Calculated properties

Al5As2Sb3 [R3m] | GGA-PBE | volume of the unit cell (hexagonal axes): 825.4 Å³ | number of atoms in the cell: 30
YB6 [Pm-3m] | GGA-PBEsol | cell volume: 67.76 Å³ | number of atoms in the cell: 7 | volume per atom: 9.679 Å³
BaAlSiN3 [P21] | r2SCAN+rVV10 | conventional cell volume: 151.8 Å³ | number of formula units Z: 2
In2GaAl2As5 [C2] | r²SCAN | unit cell volume: 497.7 Å³ | number of atoms in the cell: 20
ScSb3Se4Te2 [R3m] | PBE+D3(BJ) | unit cell volume (hexagonal axes): 813.6 Å³ | number of atoms in the cell: 30 | volume per atom: 27.12 Å³
RbYZnCl6 [P-31c] | r2SCAN+rVV10 | unit cell volume (Z = 2): 541.4 Å³
RbCr3O8 [P-3m1] | r²SCAN | conventional cell volume: 190.3 Å³ | number of atoms in the cell: 12
SrAl2S4 [I422] | HSE | unit cell volume: 331.4 Å³ | number of atoms in the cell: 14